DFT results

Ag3TaTe4 [P-43m], temperature: 300, bands: hse06, carriers: electrons, doping: 19 / AMSET without the carriers' screening of phonons (r2SCAN's bands fitted to HSE06's, with spin-orbit coupling) / relative contribution of polar optical phonons to electron scattering in the pure crystal at 300 K: 77 % / polar optical phonon scattering rate of electrons in the pure crystal at 300 K: 41.0 per ps / AMSET thermopower at n = 10¹⁹ cm⁻³ and T = 300 K: -444 μV K⁻¹